First-principles data

crystal	space group	theory	result
rhombohedral Br3GeLi	R3c	r2SCAN+rVV10	Bader volume averaged over Li sites 3.9 Å^3; Bader volume averaged over Ge sites 19.9 Å^3; Bader volume averaged over Br sites 37.5 Å^3
monoclinic C11H11N3	C2	r2SCAN+SOC	valence-band spin splitting Δ_v 0.00 meV; conduction-electron spin splitting 0.00 meV
orthorhombic AlCoPtTi	Pmma	DFT-HSE06	calculated energy gap 0.00 eV
triclinic Br6Tl2U	P-1	r2SCAN+rVV10	magnetic moment 0.22 μ_B/atom
tetragonal Au3Mg2	I4/mmm	DFT-r2SCAN	bulk modulus K 102 GPa
Ge3MoF9	Cc	r2SCAN+U	energy above the hull (EAH) 47 meV atom⁻¹; ρ 3.60 g/cm3
tetragonal F10Fr4Mn3	I4/mmm	r2SCAN+U	largest sphere-integrated spin magnetisation 4.32 μ_B
tetragonal CuInO3SSr2	P4/nmm	DFT-r2SCAN	copper 3d occupation number per atom 9.8; Cu 3d-band center vs. VBM (occupied states) -1.88 eV; indium 5s occupation number per atom 0.5; In 5s-band center vs. VBM (occupied states) -6.54 eV; indium 5p occupation number per atom 0.8; In 5p-band center vs. VBM (occupied states) -4.40 eV